Computed values

crystal; symmetry; system; method; remark; calculated Eg^dir [eV]
Na2ZnO2; R-3m; -; HSE06; -; 0.783
Ca5B3O9F; Cm; at 4 GPa; HSE06; -; 6.280
C5H5ClIAs; P2_1/m; -; vdW-DF; -; 2.544
Ga4C3; R-3m; on the lattice of Al4C3; HSE06; -; 2.552
In2Al4P3As3; P3m1; (0001) biaxial strain, ε∥ = +2%, ε⊥ = 0; LDA; doubtful: the result may owe much to the strain of another method's geometry; 0.617
AcInOSe2; P4/nmm; at the lattice parameters of AcInOS2; RS-DDH; -; 1.542
HfOSe; P4/nmm; -1.5% (110) biaxial strain; LDA; -; 0.701
Na4BaAs2; R-3m; +3% biaxial strain in the (10-10) plane, other dimensions held; HSE12; -; 1.186